First-principles data

At the r2SCAN meta-GGA level, cation-ordered rock-salt lithium orthoniobate shows a volume of the unit cell of 592.0 Å³ and a number of atoms in the cell of 64.

According to r2SCAN meta-GGA, K3Li2ScF9 in P-3m1 has a volume of the unit cell (15 atoms) of 196.6 Å³.